Computed values

crystal & space group & case & theory & remark & highest-frequency Γ mode without LO–TO splitting [cm^-1] \\
\hline
CaAg$_{2}$GaGe & I4mm, no. 107 & at the lattice parameters of SrAg$_{2}$GaGe & MACE-MPA-0 (machine-learned potential) & without LO-TO splitting & 178 \\
MgScIrSn & F$\bar{4}$3m, no. 216 & - & MACE-MPA-0 (machine-learned potential) & without LO-TO splitting & 297 \\
WMo$_{8}$ & I4/mmm, no. 139 & - & EAM (force field) & without LO-TO splitting & 256 \\
BaCa$_{2}$ZnSe$_{4}$ & Cmcm, no. 63 & - & r²SCAN+rVV10 & has imaginary modes; without LO-TO splitting & 256 \\
BaGa2TeO6 & C2/c & - & r2SCAN & without LO-TO splitting & 786 \\
BaCu2Si & P63/mmc & - & PBEsol & without LO-TO splitting & 328 \\
SrMn$_{2}$Sb$_{2}$ & P$\bar{3}$m1, no. 164 & - & PBEsol & not the ground state; without LO-TO splitting & 239 \\
CsAcTe2 & P63/mmc & - & PBEsol & without LO-TO splitting & 132 \\